First-principles data

* Sc5Bi (Cmmm): r2SCAN meta-GGA unit-cell volume 291.0 Å³, number of atoms in the cell 12
* Rb2SmHoTe4 (P2/m): r²SCAN+rVV10 unit-cell volume (8 atoms) 297.0 Å³
* SbOF (R-3m): PBEsol+D3(BJ) unit-cell volume (hexagonal axes) 260.7 Å³, number of atoms in the cell 18
* vanadium cobalt nitride (V<sub>4</sub>Co<sub>2</sub>N) (Fd-3m, No. 227): r2SCAN meta-GGA unit-cell volume (Z = 16) 1251 Å³
* potassium calcium arsenide (K<sub>2</sub>Ca<sub>6</sub>As) (P-3m1, No. 164): r²SCAN+rVV10 unit-cell volume (Z = 1) 417.7 Å³, volume per atom 46.41 Å³
* WSSe (Cm, No. 8): PBE+D3(BJ) unit-cell volume 447.3 Å³, number of atoms in the cell 24
* ZrHfN<sub>2</sub>O (Cm, No. 8): r2SCAN meta-GGA unit-cell volume (Z = 6) 359.0 Å³
* TiSn3Ge8Te12 (Cm): r²SCAN+rVV10 unit-cell volume (48 atoms) 1367 Å³, volume per atom 28.47 Å³
* hafnium platinum sulfide (HfPtS<sub>4</sub>) (P2/m, No. 10): rVV10 unit-cell volume (6 atoms) 126.3 Å³
* ilmenite-type zinc metagermanate (R-3, No. 148): MACE-MPA-0 (machine-learned potential) unit-cell volume (hexagonal axes) 310.1 Å³, number of atoms in the cell 30, volume per atom 10.34 Å³
* PuCs<sub>2</sub>Br<sub>5</sub>Cl (Cm, No. 8): r²SCAN+U unit-cell volume (Z = 2) 685.6 Å³
* intermetallic BaIrGa<sub>2</sub> (R-3m, No. 166): r2SCAN meta-GGA unit-cell volume (hexagonal axes, 12 atoms) 284.5 Å³, volume per atom 23.71 Å³
* zinc-blende CdTe (F-43m): DFT (PBEsol) unit-cell volume (Z = 4) 270.8 Å³, volume per atom 33.85 Å³
* Pb<sub>2</sub>Cd<sub>2</sub>SSe<sub>3</sub> (P3m1, No. 156): vdW-DF-C09 unit-cell volume 257.2 Å³, number of atoms in the cell 8
* magnesium aluminum titanium oxide (MgAl<sub>2</sub>TiO<sub>6</sub>) (Pna2<sub>1</sub>, No. 33): r²SCAN+rVV10 unit-cell volume (Z = 4) 392.8 Å³
* cubic titania (Fm-3m, No. 225): SCAN unit-cell volume (12 atoms) 110.2 Å³
* Pd5Pt2Cu (I4/mmm): r2SCAN meta-GGA unit-cell volume 233.6 Å³, number of formula units Z 2
* sodium rhodium arsenide (NaRh<sub>4</sub>As<sub>12</sub>) (Im-3, No. 204): r²SCAN+rVV10 unit-cell volume 619.1 Å³, number of formula units Z 2
* intermetallic TiZr<sub>4</sub> (R-3m, No. 166): DFT (PBEsol) unit-cell volume (hexagonal axes) 311.9 Å³, number of formula units Z 3
* GaCrS<sub>2</sub>I<sub>2</sub> (Pmm2, No. 25): rev-vdW-DF2 unit-cell volume (Z = 1) 157.4 Å³
* ScPtPdIn (Imm2): r2SCAN meta-GGA unit-cell volume 139.6 Å³, number of formula units Z 2
* cesium lanthanum telluride (CsLa<sub>2</sub>Te<sub>3</sub>) (P-3m1, No. 164): BEEF-vdW unit-cell volume (Z = 1) 247.0 Å³
* intermetallic Ag<sub>2</sub>CuAu<sub>3</sub> (P3m1, No. 156): PET-MAD-S 1.6 (machine-learned potential) unit-cell volume 100.4 Å³, number of atoms in the cell 6, volume per atom 16.73 Å³
* calcium silver germanide (CaAg<sub>2</sub>Ge<sub>2</sub>) (I4/mmm, No. 139): WC unit-cell volume (10 atoms) 202.2 Å³